Simulation summary

Compound; Space group; Functional; Result
Cs2AgCoI6; Fm-3m; r²SCAN; "decomposition energy (negative if stable) 71 meV per atom; cohesive energy per atom 2.48 eV/atom"
monoclinic Cs2FeO5P; Cc; r2SCAN+U; decomposition energy (negative if stable) 0 meV per atom
orthorhombic CaMnSb2Sr; Pna21; r²SCAN; decomposition energy (negative if stable) 10 meV per atom
tetragonal MgPt2Sc; P4/mmm; r²SCAN; "decomposition energy (negative if stable) 41 meV per atom; cohesive energy per atom 5.37 eV/atom; DOS at E_F 0.39 per eV per atom"
rhombohedral BLi3O3; R3; r²SCAN; decomposition energy (negative if stable) 71 meV per atom
cubic AlNbO6PbSr; F-43m; r²SCAN; decomposition energy (negative if stable) 21 meV per atom
triclinic F5HLiP; P-1; r²SCAN; decomposition energy (negative if stable) 30 meV per atom
orthorhombic Li3NbO4; Pmn21; r²SCAN; decomposition energy (negative if stable) 21 meV per atom
monoclinic CsCuSe4; P21; r²SCAN; decomposition energy (negative if stable) 7 meV per atom
tetragonal Pt2Ta; I4/mmm; r²SCAN; "decomposition energy (negative if stable) -61 meV per atom; DOS at E_F 0.38 per eV per atom"
orthorhombic Cu3Mg5Sc; C222; r²SCAN; "decomposition energy (negative if stable) 23 meV per atom; cohesive energy per atom 2.80 eV/atom; DOS at E_F 0.41 per eV per atom"
cubic I8Na6Pd; Fm-3m; r2SCAN+rVV10; decomposition energy (negative if stable) 49 meV per atom
monoclinic Na2Pb2Se3; C2/c; r2SCAN+rVV10; decomposition energy (negative if stable) 62 meV per atom
monoclinic BLiO2; Cc; r²SCAN; decomposition energy (negative if stable) -25 meV per atom
FeVO3; R-3; r2SCAN+U; decomposition energy (negative if stable) -1 meV per atom
IrSbSe; Pmn21; r2SCAN+rVV10; decomposition energy (negative if stable) 27 meV per atom
BiAuO3; Pnma; r²SCAN; decomposition energy (negative if stable) 37 meV per atom
Bi2Sb; P-3m1; r²SCAN; "decomposition energy (negative if stable) 83 meV per atom; DOS at E_F 0.51 per eV per atom"
trigonal B6LiMg4Sn2; P-3m1; r2SCAN+rVV10; "decomposition energy (negative if stable) 61 meV per atom; DOS at E_F 0.26 per eV per atom"
Bi3SbBrCl3; C2/m; r2SCAN+rVV10; decomposition energy (negative if stable) 29 meV per atom
orthorhombic Na2O2; Cmce; GGA-PBE; decomposition energy (negative if stable) 8 meV per atom
RbAuO; I4/mmm; GGA-PBE; decomposition energy (negative if stable) -76 meV per atom
orthorhombic K2S2Te; Imm2; r2SCAN+rVV10; decomposition energy (negative if stable) 30 meV per atom
orthorhombic Ba2GaPd4Sn; Pmm2; r2SCAN+rVV10; "decomposition energy (negative if stable) 31 meV per atom; DOS at E_F 0.37 per eV per atom"